With MACE-MPA-0 (machine-learned potential), we obtain for potassium tantalum niobium oxide (K3Ta2NbO9) in No. 123 a volume of the conventional unit cell of 197.7 Å³, a number of atoms in the cell of 15 and a volume per atom of 13.18 Å³.
With WC, we obtain for Hf2NiIr intermetallic in No. 225 a volume of the unit cell of 264.1 Å³ and a number of formula units Z of 4.